DFT results

CoMn (space group #156) (ε_biax = -1.2% in the (10-10) plane) was studied in CHGNet 0.3.0 (machine-learned potential), where its E(ε) − E(0) equals 2.755 meV per atom and its mean biaxial stress (tension positive) equals -3.583 GPa.

Within PBEsol+D3(BJ), delafossite CuInO2 (space group #166) (strained +3.6% in shear between [11-20] and [1-100]) is found to have an E(ε) − E(0) of 2.816 meV per atom and a τ of 1.852 GPa.

Within GFN1-xTB (tight binding), Si3Ge2Sn (space group #119) (+2.4% strain along the [001] axis, no transverse cell relaxation) is found to have an E(ε) − E(0) of 4.710 meV per atom and a σ (uniaxial, tension positive) of 2.573 GPa.

Within HSE, rhombohedral V2O3 (ε_biax = -3% in the (10-10) plane) (remark: doubtful) is found to have an E(ε) − E(0) of 19.44 meV per atom and a mean biaxial stress (tension positive) of -10.27 GPa.

Within MACE-MPA-0 (machine-learned potential), RuAl3 (space group #194) (ε_biax = -1% in the (11-20) plane) is found to have an E(ε) − E(0) of 2.665 meV per atom and a mean biaxial stress (tension positive) of -2.885 GPa.

LaFeO3 (space group #74) (ε_biax = -1.6% in the (001) plane) was studied in GGA-PBEsol (remark: doubtful), where its E(ε) − E(0) equals 5.313 meV per atom and its mean biaxial stress (tension positive) equals -4.973 GPa.

Within PET-OMat-S (machine-learned potential), Hf3Si2 (space group #127) (ε_biax = +0.5% in the (001) plane) is found to have an E(ε) − E(0) of 0.801 meV per atom and a mean biaxial stress (tension positive) of 1.402 GPa.

LiO (space group #12) (-3.6% [010] uniaxial strain) was studied in GAM, where its E(ε) − E(0) equals 4.036 meV per atom and its σ (uniaxial, tension positive) equals -3.297 GPa.

Mn3FeNi2 (space group P4/mmm) (+3% biaxial strain in the (110) plane) was studied in MEAM (force field), where its E(ε) − E(0) equals 17.62 meV per atom and its mean biaxial stress (tension positive) equals 7.485 GPa.

Within PET-MAD-S 1.6 (machine-learned potential), ordered Hf0.25Ti0.25Zr0.5TaGe (space group #99) (-2% [100] uniaxial strain) is found to have an E(ε) − E(0) of -0.292 meV per atom and a σ (uniaxial, tension positive) of 0.067 GPa.

Within PET-MAD-S 1.6 (machine-learned potential), Ta2Si (space group #140) (+0.8% [100] uniaxial strain) is found to have an E(ε) − E(0) of 0.783 meV per atom and a σ (uniaxial, tension positive) of 2.014 GPa.

2H-MoTe2 (space group P63/mmc) (+4.5% shear strain between [1-100] and [0001]) was studied in r²SCAN+rVV10, where its E(ε) − E(0) equals 2.802 meV per atom and its τ equals 0.715 GPa.

La3NbO7 (space group Pnma) (-2.4% biaxial strain in the (100) plane) was studied in PET-OMat-S (machine-learned potential), where its E(ε) − E(0) equals 10.82 meV per atom and its mean biaxial stress (tension positive) equals -4.636 GPa.

Zn4Hg3Se3Te4 (space group #160) (+2% equibiaxial strain in (0001), other strain components zero) was studied in r²SCAN, where its E(ε) − E(0) equals 7.138 meV per atom and its mean biaxial stress (tension positive) equals 1.951 GPa.

Within PET-OMat-S (machine-learned potential), PtNi3 (space group #166) (strained +1.5% in shear between [1-100] and [0001]) is found to have an E(ε) − E(0) of 0.705 meV per atom and a τ of 1.256 GPa.

Within MACE-MPA-0 (machine-learned potential), TaC (space group #189) (ε_biax = -3% in the (10-10) plane) is found to have an E(ε) − E(0) of 23.13 meV per atom and a mean biaxial stress (tension positive) of -10.28 GPa.

BaCu4Se3 (space group #63) (ε_biax = +3% in the (100) plane) was studied in SevenNet-0 (machine-learned potential), where its E(ε) − E(0) equals 8.163 meV per atom and its mean biaxial stress (tension positive) equals 2.126 GPa.

Within MACE-MPA-0 (machine-learned potential), Ba2As (space group #139) (+3% equibiaxial strain in (100), other strain components zero) is found to have an E(ε) − E(0) of 14.09 meV per atom and a mean biaxial stress (tension positive) of 1.820 GPa.

Within HSE, infinite-layer LaNiO2 (-3% equibiaxial strain in (100), other strain components zero) (remark: doubtful) is found to have an E(ε) − E(0) of 28.70 meV per atom and a mean biaxial stress (tension positive) of -12.63 GPa.

ordered LiZnAs0.5P0.5 (space group #8) (+2.4% strain along the [100] axis, no transverse cell relaxation) was studied in GGA-PBEsol, where its E(ε) − E(0) equals 3.192 meV per atom and its σ (uniaxial, tension positive) equals 2.689 GPa.

Within PET-OMat-S (machine-learned potential), CaFe2Si2 (space group #139) (+2% strain along the [100] axis, no transverse cell relaxation) is found to have an E(ε) − E(0) of 3.368 meV per atom and a σ (uniaxial, tension positive) of 3.521 GPa.

Within optPBE-vdW, ordered Cd0.25Zn0.75Se0.75Te0.25 (space group #156) (+1.5% [11-20] uniaxial strain) is found to have an E(ε) − E(0) of 0.748 meV per atom and a σ (uniaxial, tension positive) of 0.688 GPa.

Within PET-OMat-S (machine-learned potential), TiSi2C3 (space group P3m1) (-2% uniaxial strain along [0001]) is found to have an E(ε) − E(0) of 5.435 meV per atom and a σ (uniaxial, tension positive) of -7.524 GPa.

SnClI (space group #62) (-0.5% [010] uniaxial strain) was studied in r²SCAN+rVV10, where its E(ε) − E(0) equals 0.087 meV per atom and its σ (uniaxial, tension positive) equals -0.155 GPa.